crystal  space group  case  expt.  theory  remark  result
RbIF2  R-3m  -  -  HSE06  -  calculated minimum direct band gap 3.53 eV; calculated band gap with SOC 3.19 eV; calculated Eg^dir (with SOC) 3.23 eV
NpNd2Tl3S6  C2/m  -  -  HSE06  4f levels left out  calculated minimum direct band gap 2.32 eV
RuFr4O5  I4  -  -  HSE06  -  calculated minimum direct band gap 1.76 eV; calculated band gap with SOC 1.69 eV; calculated Eg^dir (with SOC) 1.75 eV
C20H24Cl2N8Ru  I4  -  -  HSE06  -  calculated minimum direct band gap 2.82 eV; calculated band gap with SOC 2.75 eV
Ru2Ba5O10  P63/mmc  -  -  HSE06  -  calculated minimum direct band gap 2.34 eV
V3YO6  C2/m  -  -  r2SCANh  -  calculated minimum direct band gap 1.85 eV; D_calc 4.72 g/cm^3; energy relative to competing phases 62 meV/atom
TlAgRuF6  C2  -  -  r2SCAN  -  calculated minimum direct band gap 0.71 eV; calculated band gap with SOC 0.61 eV
WTaCa2O6  P21/m  -  -  r2SCAN+U  -  calculated minimum direct band gap 1.86 eV; calculated band gap with SOC 1.65 eV
Zr2CdTeO8  Cmmm  -  -  HSE06  -  calculated minimum direct band gap 4.01 eV; calculated band gap with SOC 3.80 eV; calculated Eg^dir (with SOC) 4.01 eV
Cs3ThF7  Cm  -  -  r2SCAN  -  calculated minimum direct band gap 6.65 eV; calculated band gap with SOC 6.46 eV
Os2Sr3O10  C2/m  -  -  HSE06  -  calculated minimum direct band gap 1.53 eV; calculated band gap with SOC 1.30 eV; calculated Eg^dir (with SOC) 1.43 eV
BiYOS2  P4/nmm  -  -  HSE06  -  calculated minimum direct band gap 1.10 eV; calculated band gap with SOC 0.49 eV; calculated Eg^dir (with SOC) 0.49 eV
Y2Rb2SeS3  P3m1  -  -  r2SCAN+rVV10  -  calculated minimum direct band gap 3.06 eV
CrCoTlCl6  C2  -  -  HSE06  -  calculated minimum direct band gap 3.48 eV; calculated band gap with SOC 3.00 eV
rock-salt NaCl  Fm-3m  on the r2SCAN structure  band gap = 8.6 eV (298 K)  evGW0  -  calculated minimum direct band gap 8.99 eV
SnSc2Te4  C2/m  -  -  HSE06  -  calculated minimum direct band gap 0.99 eV; calculated band gap with SOC 0.27 eV; calculated Eg^dir (with SOC) 0.91 eV